crystal  space group  method  result
IrAlO$_4$  #65  WC  unit-cell volume 118.1 Å³; number of atoms in the cell 12; volume per atom 9.843 Å³
ZrRu2Sb  P4/mmm  MS2  volume of the conventional unit cell 66.36 Å³; number of formula units Z 1; volume per atom 16.59 Å³
Hf$_2$N$_2$O  #2  DFT-PBEsol  unit-cell volume 246.3 Å³; number of formula units Z 4
Sc4BiTe3  Cmmm  SevenNet-l3i5 (machine-learned potential)  unit cell volume 412.7 Å³; number of atoms in the cell 16
C6H18BGaO  P21/c  PET-OMAD-S+D3(BJ) (machine-learned potential)  unit-cell volume (Z = 4) 869.6 Å³
GaAl$_3$N$_2$P$_2$  #8  DFT-PBEsol  unit-cell volume (16 atoms) 239.7 Å³; volume per atom 14.98 Å³
Ga$_3$PSb$_2$  #44  PET-OMat-S (machine-learned potential)  unit cell volume (12 atoms) 319.8 Å³; volume per atom 26.65 Å³
GaAs  #136  DFT-PBEsol  unit-cell volume 191.9 Å³; number of formula units Z 4; volume per atom 23.99 Å³
InAl$_2$AsSb$_2$  #8  PET-MAD-S 1.6 (machine-learned potential)  unit cell volume 347.4 Å³; number of atoms in the cell 12
AuMg$_3$  #194  PBE+D3(BJ)  unit cell volume 146.7 Å³; number of formula units Z 2; volume per atom 18.33 Å³
FeSnAs$_2$O$_8$  #12  PBE+U  conventional cell volume (Z = 2) 319.4 Å³
La$_3$GaSe$_6$  #36  DFT-r2SCAN  volume of the conventional unit cell (40 atoms) 1188 Å³
Ni$_2$AgCuSn$_4$  #164  DFT-HSE06  unit cell volume 150.2 Å³; number of formula units Z 1
Ag2I3Cl  P-1  r²SCAN+rVV10  unit cell volume 369.6 Å³; number of formula units Z 2
MoNi$_4$Pd$_2$Zn  #115  DFT-r2SCAN  unit-cell volume (Z = 1) 99.81 Å³
CaMnSi$_2$  #63  DFT-r2SCAN  unit cell volume 294.1 Å³; number of formula units Z 4
Zn$_7$TlAlGe$_7$As$_{16}$  #81  DFT-HSE06  volume of the unit cell (32 atoms) 743.0 Å³; volume per atom 23.22 Å³
SnGeTe2  P4/mmm  DFT-r2SCAN  volume of the conventional unit cell (4 atoms) 118.4 Å³; volume per atom 29.60 Å³
CrRh$_2$  #194  SevenNet-l3i5 (machine-learned potential)  cell volume (Z = 2) 81.01 Å³; volume per atom 13.50 Å³
C2H4N4O3S  P21/c  r²SCAN+rVV10  conventional cell volume 573.4 Å³; number of atoms in the cell 56; volume per atom 10.24 Å³
Ti$_2$PBr  #187  revTPSS  volume of the unit cell 65.89 Å³; number of atoms in the cell 4; volume per atom 16.47 Å³
Zr$_5$VC$_6$  #164  r²SCAN+rVV10  unit-cell volume (Z = 1) 147.5 Å³
Ba$_4$SbBiO  #107  DFT-PBEsol  conventional cell volume 501.3 Å³; number of formula units Z 2
Ca2AlNbO6  P21/c  DFT-PBEsol  cell volume 219.6 Å³; number of atoms in the cell 20; volume per atom 10.98 Å³
LaOF  F-43m  DFT-r2SCAN  cell volume V 177.0 Å³; number of atoms in the cell 12
Ba$_2$CN$_2$I$_2$  #12  DFT-PBEsol  unit cell volume (Z = 2) 403.7 Å³
Ba$_2$ZnH$_6$  #164  TM  volume of the conventional unit cell 116.7 Å³; number of formula units Z 1; volume per atom 12.96 Å³
FeCoPt2  I4/mmm  EAM (force field)  unit cell volume (8 atoms) 102.7 Å³; volume per atom 12.84 Å³
C$_{16}$H$_{10}$BrNO$_3$  #2  r²SCAN+rVV10  cell volume V (62 atoms) 624.3 Å³
MgZnTe$_2$  #115  DFT (LDA)  cell volume 240.5 Å³; number of formula units Z 2
YB3O6  P1  DFT-r2SCAN  conventional cell volume (10 atoms) 114.7 Å³
CsLiHfSe$_3$  #63  DFT-r2SCAN  volume of the unit cell (24 atoms) 656.2 Å³; volume per atom 27.34 Å³